First-principles data

According to GGA-PBEsol, AsS3Tl3 [R3m, No. 160] ((0001) in-plane biaxial strain of +0.8%) (remark: doubtful) has an average electronic part of the relative permittivity of 11.19 and a directionally averaged long-wavelength refractive index of 3.345.
At the GGA-PBEsol level, ordered In0.5Ga0.25Al0.25P [Cm, No. 8] (-3.6% (100) biaxial strain, out-of-plane dimension fixed) (remark: doubtful) shows an average electronic part of the relative permittivity of 9.906 and a directionally averaged long-wavelength refractive index of 3.147.
According to GGA-PBEsol, Br5HfIRb2 [I4mm, No. 107] has an average electronic part of the relative permittivity of 3.668, a directionally averaged long-wavelength refractive index of 1.915 and a linear birefringence (e-ray index minus o-ray index) of 0.039.
According to GGA-PBEsol, CdIn2GeO6 [R-3] (remark: doubtful) has an average electronic part of the relative permittivity of 5.065 and a directionally averaged long-wavelength refractive index of 2.251.
At the EV93 level, S4Sc2Sr [I422, No. 97] (fixed SrAl2S4 cell) shows an average electronic part of the relative permittivity of 5.378 and a directionally averaged long-wavelength refractive index of 2.319.
According to r²SCAN+D3(BJ), CaNaP [F-43m, No. 216] has an average electronic part of the relative permittivity of 5.352, a directionally averaged long-wavelength refractive index of 2.313 and a linear birefringence (e-ray index minus o-ray index) of 0.000.
At the r2SCAN meta-GGA level, BrCaCl2Cs [P4/mbm, No. 127] shows an average electronic part of the relative permittivity of 2.724, a directionally averaged long-wavelength refractive index of 1.651 and a linear birefringence (e-ray index minus o-ray index) of 0.016.
At the r2SCAN meta-GGA level, O2Si [I-42d, No. 122] shows an average electronic part of the relative permittivity of 2.151, a directionally averaged long-wavelength refractive index of 1.467 and a linear birefringence (e-ray index minus o-ray index) of 0.003. When O2Si (amorphous, fused silica) is measured, the refractive index is 1.55 (at 200 nm). When O2Si (phase not stated) is measured, the size of the birefringence is 0.009. When O2Si (α-quartz, P3121) is measured, the electronic permittivity is 2.4.